First-principles data

formula  method  remark  hole barrier [eV]
amorphous Zn0.7Ti0.3O1.3 on 4H-SiC  r2SCAN with hybrid band edges  a learned potential made the glass  1.847
Ti3Co on amorphous SiO2  r2SCAN with HSE06 band edges  a learned potential made the glass; doubtful  5.57
amorphous Ga1O1.29N0.14 on GaN  r2SCAN with hybrid band edges  a learned potential made the glass  0.87
Cu3Ta on amorphous SiO2  r2SCAN with HSE06 band edges  a learned potential made the glass; doubtful  5.198
silica with a Ru3W metal gate  r2SCAN with HSE06 band edges  a learned potential made the glass; doubtful  5.02
alumina with a crystalline W3Rh metal gate, interfacial oxygen 2 nm⁻²  r2SCAN with HSE06 band edges  a learned potential made the glass; doubtful  4.175
zirconia with a crystalline Ta3W metal gate, interfacial oxygen 2 nm⁻²  r2SCAN with HSE06 band edges  a learned potential made the glass; doubtful  4.036
hafnium oxide with a Fe3Ca metal gate  r2SCAN with HSE06 band edges  a learned potential made the glass; doubtful  4.51
Hf0.9Al0.1O1.67N0.19/gallium nitride gate stack  r2SCAN with hybrid band edges  a learned potential made the glass  0.778
zirconia with a BiTi metal gate  r2SCAN with HSE06 band edges  a learned potential made the glass; doubtful  3.997
Al0.8Ca0.2O1.4/4H-SiC gate stack  r2SCAN with hybrid band edges  a learned potential made the glass  2.498
Ba0.7Ta0.3O1.45/4H-SiC gate stack  r2SCAN with hybrid band edges  a learned potential made the glass  2.017
silica with a Pt3La metal gate  r2SCAN with HSE06 band edges  a learned potential made the glass; doubtful  5.66
Co2MnAl (100)/krypton difluoride (101) contact  r2SCAN+rVV10 with HSE06 band edges  this method failed a lab check: a barrier's change between two metals on one substrate  4.22
hafnium oxide with a largely disordered Ti3La metal gate  r2SCAN with HSE06 band edges  a learned potential made the glass; doubtful  4.529
alumina with a crystalline Ir3W metal gate, interfacial oxygen 7 nm⁻²  r2SCAN with HSE06 band edges  a learned potential made the glass; doubtful  2.30
Hf0.1Si0.9O2/4H-SiC gate stack  r2SCAN with hybrid band edges  a learned potential made the glass  3.565
P0.6Mg0.4O1.63N0.18/4H-SiC gate stack  r2SCAN with hybrid band edges  a learned potential made the glass  2.058
Hf3Al on amorphous HfSiO4  r2SCAN with HSE06 band edges  a learned potential made the glass; doubtful  4.84
hafnium oxide with a crystalline Ta3Be metal gate, interfacial oxygen 4.5 nm⁻²  r2SCAN with HSE06 band edges  a learned potential made the glass; doubtful  4.114
Zr3Te (100)/magnesium oxide (100) contact  r2SCAN+rVV10 with HSE06 band edges  this method failed a lab check: a barrier's change between two metals on one substrate  4.93
zirconia with a largely disordered BaLa metal gate  r2SCAN with HSE06 band edges  a learned potential made the glass; doubtful  4.388
zirconia with a crystalline AgPt metal gate, interfacial oxygen 7 nm⁻²  r2SCAN with HSE06 band edges  a learned potential made the glass; doubtful  1.559
Al0.5In0.5O1.09N0.27/gallium nitride gate stack  r2SCAN with hybrid band edges  a learned potential made the glass  0.673